Ge3O8Si (P3_221), oxygen-site fluorine, Wyckoff position 6c at (0.19, 0.55, 0.92) by r2SCAN with HSE06 band edges => zero phonon line (hole capture at charge -1) 3.58 eV, relaxation energy (hole capture at charge -1) 1.93 eV, mean phonon energy (hole capture at charge -1) 37 meV, classical barrier to nonradiative capture (hole capture at charge -1) 0.36 eV, emission peak if radiative (hole capture at charge -1) 1.66 eV, emission width at 300 K (hole capture at charge -1) 0.80 eV
Zn2SnSe4 (I-4), Se vacancy by r2SCAN+rVV10 with HSE06 band edges => zero phonon line (electron capture at charge +1) 1.42 eV, relaxation energy (electron capture at charge +1) 0.55 eV, mean phonon energy (electron capture at charge +1) 18 meV, lower bound on the Huang Rhys factor (electron capture at charge +1) 30.3, classical barrier to nonradiative capture (electron capture at charge +1) 0.35 eV, emission peak if radiative (electron capture at charge +1) 0.87 eV
BaCaGa4O8 (Imm2), barium-site potassium by r2SCAN with HSE06 band edges (remark: further charges may be stable) => zero phonon line (electron capture at charge 0) 3.57 eV, relaxation energy (electron capture at charge 0) 1.58 eV, mean phonon energy (electron capture at charge 0) 49 meV, lower bound on the Huang Rhys factor (electron capture at charge 0) 32.5, classical barrier to nonradiative capture (electron capture at charge 0) 0.63 eV, emission peak if radiative (electron capture at charge 0) 1.99 eV
gamma-O7Si2Y2, yttrium-site magnesium by r2SCAN with HSE06 band edges (remark: further charges may be stable) => zero phonon line (electron capture at charge 0) 5.03 eV, relaxation energy (electron capture at charge 0) 1.44 eV, mean phonon energy (electron capture at charge 0) 73 meV, lower bound on the Huang Rhys factor (electron capture at charge 0) 19.6, classical barrier to nonradiative capture (electron capture at charge 0) 2.23 eV, emission peak if radiative (electron capture at charge 0) 3.59 eV
AsGeSe (Pnna), germanium monovacancy, Wyckoff position 4c at (0.25, 0, 0.23) by hybrid DFT (HSE06) (remark: further charges may be stable) => zero phonon line (electron capture at charge 0) 1.30 eV, relaxation energy (electron capture at charge 0) 1.07 eV
perovskite CaZrS3 (Pnma), Ca on Zr's site by r2SCAN with HSE06 band edges (remark: further charges may be stable) => zero phonon line (electron capture at charge -1) 1.73 eV, relaxation energy (electron capture at charge -1) 0.74 eV, mean phonon energy (electron capture at charge -1) 28 meV, lower bound on the Huang Rhys factor (electron capture at charge -1) 26.5, classical barrier to nonradiative capture (electron capture at charge -1) 0.33 eV, emission peak if radiative (electron capture at charge -1) 0.98 eV
NbS3 (P21/c), O on S's site, site 4e at 0.38 0.16 0.59 by r2SCAN+rVV10 with HSE06 band edges => zero phonon line (electron capture at charge +1) 0.65 eV, relaxation energy (electron capture at charge +1) 0.30 eV, mean phonon energy (electron capture at charge +1) 25 meV, lower bound on the Huang Rhys factor (electron capture at charge +1) 11.7, classical barrier to nonradiative capture (electron capture at charge +1) 0.10 eV, emission peak if radiative (electron capture at charge +1) 0.35 eV
LiO2Pr (P2_1/c), oxygen self-interstitial by r2SCAN with HSE06 band edges (remark: further charges may be stable) => zero phonon line (hole capture at charge -1) 2.51 eV, relaxation energy (hole capture at charge -1) 2.04 eV, mean phonon energy (hole capture at charge -1) 27 meV, lower bound on the Huang Rhys factor (hole capture at charge -1) 76.0, classical barrier to nonradiative capture (hole capture at charge -1) 0.03 eV
BaNbO6Sb (P-31c), niobium monovacancy by r2SCAN with HSE06 band edges => zero phonon line (hole capture at charge -1) 2.30 eV, relaxation energy (hole capture at charge -1) 1.17 eV, mean phonon energy (hole capture at charge -1) 42 meV, classical barrier to nonradiative capture (hole capture at charge -1) 0.27 eV, emission peak if radiative (hole capture at charge -1) 1.13 eV, emission width at 300 K (hole capture at charge -1) 0.64 eV
MgSe4Zn3 (P-43m), selenium-site nitrogen by r2SCAN with HSE06 band edges (remark: further charges may be stable) => zero phonon line (electron capture at charge 0) 2.37 eV, relaxation energy (electron capture at charge 0) 0.76 eV, mean phonon energy (electron capture at charge 0) 16 meV, lower bound on the Huang Rhys factor (electron capture at charge 0) 46.7, classical barrier to nonradiative capture (electron capture at charge 0) 0.86 eV, emission peak if radiative (electron capture at charge 0) 1.61 eV
AlCu2GaS2Se2 (C2), sulfur monovacancy by r2SCAN with HSE06 band edges => zero phonon line (hole capture at charge -1) 1.55 eV, relaxation energy (hole capture at charge -1) 0.25 eV, emission peak if radiative (hole capture at charge -1) 1.30 eV, emission width at 300 K (hole capture at charge -1) 0.27 eV
Na3AsS3 (P213), interstitial H by r2SCAN with HSE06 band edges => zero phonon line (electron capture at charge +1) 1.73 eV, classical barrier to nonradiative capture (electron capture at charge +1) 0.04 eV
InVO4 (Cmcm), V on In's site by r2SCAN with HSE06 band edges => zero phonon line (hole capture at charge 0) 2.53 eV, relaxation energy (hole capture at charge 0) 0.60 eV, mean phonon energy (hole capture at charge 0) 94 meV, emission peak if radiative (hole capture at charge 0) 1.93 eV
Er3NdS6 (P2_1/m), neodymium-site zirconium by r2SCAN with HSE06 band edges (remark: further charges may be stable) => zero phonon line (hole capture at charge 0) 1.47 eV, relaxation energy (hole capture at charge 0) 0.30 eV, mean phonon energy (hole capture at charge 0) 29 meV, lower bound on the Huang Rhys factor (hole capture at charge 0) 10.1, classical barrier to nonradiative capture (hole capture at charge 0) 1.16 eV, emission peak if radiative (hole capture at charge 0) 1.17 eV
Hf3O8Zr (P-1), oxygen monovacancy, Wyckoff site 2i, x = 0.43, y = 0.35, z = 0.83 by r2SCAN with HSE06 band edges (remark: further charges may be stable) => zero phonon line (hole capture at charge +1) 3.47 eV, relaxation energy (hole capture at charge +1) 1.10 eV, mean phonon energy (hole capture at charge +1) 51 meV, lower bound on the Huang Rhys factor (hole capture at charge +1) 21.4, classical barrier to nonradiative capture (hole capture at charge +1) 1.27 eV, emission peak if radiative (hole capture at charge +1) 2.37 eV
δ-GeS2 (I41/acd), Sb on Ge's site by r2SCAN+rVV10 with HSE06 band edges => zero phonon line (hole capture at charge 0) 1.71 eV, relaxation energy (hole capture at charge 0) 0.78 eV, mean phonon energy (hole capture at charge 0) 25 meV, lower bound on the Huang Rhys factor (hole capture at charge 0) 30.6, classical barrier to nonradiative capture (hole capture at charge 0) 0.28 eV, emission peak if radiative (hole capture at charge 0) 0.93 eV